First-principles data

At the hybrid HSE06, quasi-harmonic to first order, at constant pressure, with the electrons' part, if any level, GeO₄Pt (#10) shows a HSE06 isobaric heat capacity at room temperature of 103.2 J/(mol K).